{"formula": "Sn3Na2Te6", "sg": "C2/m, monoclinic", "xc": "r²SCAN+rVV10", "hull distance [meV/atom]": 34, "cohesive energy (E_coh) [eV/atom]": 2.97, "total density of states (TDOS) at EF [per eV per atom]": 0.40, "γ_band [mJ/(mol K²)]": 10.2, "density [g/cm³]": 5.50, "E_form (SOC) [eV/atom]": -0.450}
{"formula": "V8N", "sg": "P42/mnm", "xc": "r²SCAN", "vibrational entropy at 50 K [J/(mol K)]": 7.2, "vibrational entropy at 100 K [J/(mol K)]": 43.2, "vibrational entropy at 200 K [J/(mol K)]": 133.2, "vibrational entropy at 298 K [J/(mol K)]": 204.3, "vibrational entropy at 600 K [J/(mol K)]": 348.3, "vibrational entropy at 1000 K [J/(mol K)]": 459.9}
{"formula": "Pu2NaF6", "sg": "I4/mmm, tetragonal", "xc": "r²SCAN", "hull distance [meV/atom]": 22, "cohesive energy (E_coh) [eV/atom]": 5.17, "total density of states (TDOS) at EF [per eV per atom]": 0.63, "γ_band [mJ/(mol K²)]": 13.41, "density [g/cm³]": 7.52, "E_form (SOC) [eV/atom]": -3.684}
{"formula": "Ag3Ba2P4", "sg": "Ibam, orthorhombic", "xc": "r²SCAN", "hull distance [meV/atom]": 27, "cohesive energy (E_coh) [eV/atom]": 3.55, "total density of states (TDOS) at EF [per eV per atom]": 0.26, "γ_band [mJ/(mol K²)]": 5.49, "density [g/cm³]": 5.80}